Computed values

We ran r2SCAN on Ca₂NiRh₃ (R3̄m) (remark: metallic, and in good metals electrons carry most of the heat) and found that its bulk over shear modulus is 2.34, its longitudinal sound speed is 5.26 km/s, its transverse sound speed is 2.74 km/s, its mean sound speed is 3.07 km/s, its Debye temperature is 356 K and its minimum lattice thermal conductivity is 0.91 W/(m K).

When the (11-20) surface of B5SbAs4 (R3m) (6.9 Å film) is calculated with r2SCAN, the surface electron affinity is 4.7 eV.

We ran Stillinger-Weber (force field) on Cd₄HgS₃Te₂ (R3m) and found that its bulk modulus is 52 GPa.

We ran r2SCAN+rVV10 on In2PaI4Cl2 (C2/m) and found that its energy above hull is 48 meV/atom, its cohesive energy is 3.43 eV/atom, its density is 5.04 g/cm³ and its formation energy with spin-orbit coupling is -1.134 eV/atom.

We ran r2SCAN on Lu₃S₄ (Cmmm) and found that its density is 7.01 g/cm³, its energy above competing phases is 7 meV/atom, its cohesive energy is 5.82 eV/atom and its states at Fermi level is 0.21 per eV per atom.

When K₆OSe₂ (P3̄m1) is calculated with r2SCAN+rVV10, the electron mass (in the ab plane) is 0.36 m_e and the electron mass (along c) is 0.34 m_e.

When MoTeSe on Mo0.5W0.5Se2 is calculated with r2SCAN+rVV10 with HSE06 band edges, the electron barrier from the lower sheet into the upper is -0.480 eV.

When silver chromium disulfide (R3̄m) is calculated with r2SCAN, the field gradient Vzz (S) is 4.17 ×10²¹ V/m², the field gradient's asymmetry (S) is 0.00, the quadrupole coupling size (S) is 7.00 MHz and the highest NQR line (S) is 3.50 MHz.